Computed values

| Compound | Space group | Method | Result |
|---|---|---|---|
| InGa$_2$Al$_3$P$_5$N | Cm | PET-MAD-S 1.6 (machine-learned potential) | cell volume 463.6 Å³; number of formula units Z 2; volume per atom 19.32 Å³ |
| W2MoN5 | Cm | DFT (r2SCAN) | unit cell volume 992.6 Å³; number of atoms in the cell 96; volume per atom 10.34 Å³ |
| TiMo2C2 | P-3m1 | DFT (PBEsol) | cell volume (5 atoms) 56.05 Å³ |
| A15 Nb$_3$Ge | - | MS2 | conventional cell volume (8 atoms) 134.2 Å³; volume per atom 16.77 Å³ |
| Cu$_2$SiS$_2$Te | Imm2 | DFT (PBEsol) | cell volume V 236.9 Å³; number of atoms in the cell 12 |
| Co$_3$Ni$_2$Si$_5$ (cobalt nickel silicide) | P4/mmm | DFT (PBEsol) | conventional cell volume 106.2 Å³; number of atoms in the cell 10 |
| Li$_2$Mg(CO$_3$)$_2$ | C2/m | DFT (r2SCAN) | unit cell volume 212.3 Å³; number of formula units Z 2 |
| Cs$_2$PbCl$_5$Br | I4mm | DFT (r2SCAN) | unit cell volume 603.2 Å³; number of formula units Z 2 |
| Ca16GeV15O48 | P-1 | r2SCAN+U | cell volume V (80 atoms) 858.4 Å³ |
| Cd$_5$ZnO$_6$ (cadmium zinc oxide) | Amm2 | DFT (r2SCAN) | unit cell volume (Z = 2) 351.6 Å³ |
| Na2Cd11 | Pm-3 | DFT (r2SCAN) | cell volume V (39 atoms) 885.3 Å³; volume per atom 22.70 Å³ |
| Rb$_2$SnPbAsBi | Cm | DFT (PBEsol) | unit cell volume (48 atoms) 1782 Å³ |
| NaLi2Nb3O6 | Cm | DFT (PBEsol) | unit-cell volume 241.6 Å³; number of formula units Z 2 |
| Hf$_2$SiB$_6$ | P6/mmm | DFT (r2SCAN) | cell volume (9 atoms) 87.16 Å³ |
| Lu$_2$SbTe | C2/m | hybrid DFT (HSE06) | cell volume (Z = 2) 223.3 Å³ |
| InAl2As2Bi | Pm | DFT (LDA) | conventional cell volume 317.7 Å³; number of atoms in the cell 12; volume per atom 26.48 Å³ |
| PbIn$_2$ZrO$_6$ (lead indium zirconium oxide) | R32 | PET-OMat-S (machine-learned potential) | unit cell volume (hexagonal axes, 30 atoms) 421.7 Å³ |
| Os-Ir-Cu compound Os$_8$IrCu | R3m | DFT (PBE) | unit-cell volume (hexagonal axes) 424.5 Å³; number of formula units Z 3 |
| BaMnSb$_2$ (barium manganese antimonide) | I4/mmm | MACE-MPA-0 (machine-learned potential) | unit-cell volume 492.4 Å³; number of atoms in the cell 16 |
| LaV2Si2C | P4/mmm | DFT (PBEsol) | unit cell volume 90.32 Å³; number of formula units Z 1 |
| ThPoTe$_3$ | P4/nmm | rev-vdW-DF2 | unit cell volume 329.8 Å³; number of formula units Z 2 |
| C$_3$FN | P2$_1$/m | PET-OMAD-S+D3(BJ) (machine-learned potential) | unit cell volume (10 atoms) 159.3 Å³ |
| YSn2Bi | P4/mmm | r2SCAN+rVV10 | volume of the unit cell (4 atoms) 108.3 Å³; volume per atom 27.07 Å³ |
| GaAl$_6$As$_5$Sb$_2$ | R3m | DFT (PBEsol) | unit cell volume (hexagonal axes) 1035 Å³; number of formula units Z 3 |
| Zr-Ni-Zn-Al compound ZrNi$_2$ZnAl$_4$ | I4/mmm | DFT (r2SCAN) | unit-cell volume (16 atoms) 230.1 Å³ |
| zinc-blende CuCl | F$\bar{4}$3m | GFN1-xTB (tight binding) | cell volume 167.1 Å³; number of formula units Z 4 |
| Ni-In compound NiIn$_2$ | Fm$\bar{3}$m | DFT (LDA) | conventional cell volume 220.6 Å³; number of atoms in the cell 12 |
| Ga$_5$P$_4$Sb | Imm2 | PET-OMAD-S (machine-learned potential) | cell volume V 430.0 Å³; number of atoms in the cell 20 |
| HfGeO$_4$ | Cmmm | MACE-MPA-0 (machine-learned potential) | volume of the conventional unit cell (12 atoms) 134.3 Å³; volume per atom 11.20 Å³ |
| D022 TaAl$_3$ | - | DFT (LDA) | cell volume 121.5 Å³; number of formula units Z 2; volume per atom 15.19 Å³ |
| KAuS$_2$O$_8$ | P$\bar{1}$ | hybrid DFT (HSE06) | cell volume 180.2 Å³; number of atoms in the cell 12; volume per atom 15.02 Å³ |
| MgCu2-type ScNi$_2$ | - | AM05 | volume of the conventional unit cell (24 atoms) 316.3 Å³ |